Crystal & Symmetry & System & Method & Remark & Result \\
\hline
FeIn$_2$Y$_6$ & P$\bar{6}$2m & - & r2SCAN & - & saturation magnetic polarisation J$_s$ 0.059 T; P(E$_F$) 33 % \\
In$_2$LaPd$_2$ & I4/mmm & - & r2SCAN & - & average volume per atom 22.8 A^3/atom \\
As$_3$La$_4$ & R$\bar{3}$m & - & r2SCAN+rVV10 & - & NN La–As separation 2.98 Å \\
NiSn$_2$ & Fm$\bar{3}$m & - & RPA@r2SCAN & - & ΔE$_f$ -0.18 eV atom⁻¹ \\
Ga2O3 & - & Cu migration by the interstitial mechanism, β-phase, charge +1 & RPA+ on r2SCAN's orbitals & this method missed its lab check & migration energy barrier in the [0 1 0] direction 0.17 eV \\
O$_7$PbTi$_3$ & P2$_1$/m & - & HSE06 & - & average volume per atom 12.1 A^3/atom \\
Ag$_4$Rh & I4/m & under uniaxial strain of +1.2% in the [001] direction & HSE06 & - & lowest Γ-point phonon frequency excluding acoustic modes (imaginary reported as negative) 103.7 cm⁻¹ \\
Cr on H-terminated diamond(001) & - & - & r2SCAN & - & interfacial energy γ 3.76 J/m^2 \\